At the SG4 level, the Ge_Si defect (next to 6 Ti and 3 Zr) in ZrTiSi (#157) (sublattice concentration 1/9) shows a substitution energy of 0.25 eV.
According to LDA, the Mn_Ni defect in Mg2Ni3As (#166) (sublattice concentration 1/12) (remark: doubtful: it includes the strain energy of another functional's geometry) has a substitution energy of 0.91 eV.
According to vdW-DF2, the Pb_Ti defect (site 1 of 2) in Ti6NbMoC4 (#160) (sublattice concentration 1/12) (remark: doubtful: it includes the strain energy of another functional's geometry) has a substitution energy of 3.81 eV.
According to GGA-PBEsol, the Te_As defect (site 2 of 2) in Ga5N2PAs2 (#160) (sublattice concentration 1/8) (remark: doubtful) has a substitution energy of 0.83 eV.
At the HSE level, the Pt_Au defect in BaAuCu (#187) (sublattice concentration 1/8) (remark: doubtful: it includes the strain energy of another functional's geometry) shows a substitution energy of -0.37 eV.
At the r2SCAN+SOC level, the Ge_In defect (4-fold site) in MgLa2Zn4In3 (#21) (sublattice concentration 1/9) (remark: doubtful: it includes the strain energy of another functional's geometry) shows a substitution energy of 0.14 eV.
According to rev-vdW-DF2, the Br_S defect (next to 2 Ca and 4 Sn) in CaSn3S4 (#65) (sublattice concentration 1/16) (remark: doubtful: it includes the strain energy of another functional's geometry) has a substitution energy of 0.89 eV.
At the GGA-PBEsol level, the P_Ge defect (next to 4 Ge) in GeSi2 (#164) (sublattice concentration 1/16) (remark: doubtful) shows a substitution energy of 0.24 eV.
According to AM05, the Sn_Si defect in BeHfSi (#194) (sublattice concentration 1/24) (remark: doubtful: it includes the strain energy of another functional's geometry) has a substitution energy of 2.09 eV.
At the AM05 level, the Ag_Cu defect in stannite-type Cu2CdSiTe4 (sublattice concentration 1/8) (remark: doubtful: it includes the strain energy of another functional's geometry) shows a substitution energy of 0.06 eV.
At the r2SCAN+SOC level, Ga substituting for Ge (next to 4 Ni, 1 Pd and 4 Pt) in PdPtNi2Ge2 (P4mm) (1 in 8) shows a substitution energy of -0.38 eV.
According to GGA-PBEsol, the Bi_Sn defect in La5Sn3O (#193) (sublattice concentration 1/12) has a substitution energy of -0.45 eV.